Simulation summary

PBEsol+DMFT predicts that Cd2Co2AuRhTa2 in No. 115 (SL with (m, n) = (2, 2)) has an electronic specific heat coefficient of 33.280 mJ/(mol K²). PBEsol+DMFT predicts that TiSnSSe3 in No. 6 has an electronic specific heat coefficient of 3.174 mJ/(mol K²). PBEsol+DMFT gives Ni3CoIr4Zr4Hf4 in No. 215 an electronic specific heat coefficient of 45.87 mJ/(mol K²). PBEsol+DMFT predicts that V2CIn in No. 194 has an electronic specific heat coefficient of 6.936 mJ/(mol K²). PBEsol+DMFT gives NiIrZrHf in No. 216 an electronic specific heat coefficient of 8.124 mJ/(mol K²). PBEsol+DMFT gives AlAgTi in No. 194 an electronic specific heat coefficient of 10.863 mJ/(mol K²). PBEsol+DMFT gives Ni2WSi2 in No. 139 (in the NbNi2Si2 lattice) an electronic specific heat coefficient of 2.225 mJ/(mol K²). PBEsol+DMFT predicts that the (110) face of MnN in No. 87 (15.8 Å thick layer) has an electronic specific heat coefficient of 6.252 mJ/(mol K²). PBEsol+DMFT predicts that rutile NbO2 in P42/mnm has an electronic specific heat coefficient of 4.200 mJ/(mol K²). PBEsol+DMFT predicts that V2PtS6 in No. 12 has an electronic specific heat coefficient of 5.049 mJ/(mol K²). PBEsol+DMFT gives Ga2Ti in No. 141 an electronic specific heat coefficient of 2.358 mJ/(mol K²). PBEsol+DMFT predicts that InNi2Zr in No. 194 has an electronic specific heat coefficient of 7.216 mJ/(mol K²).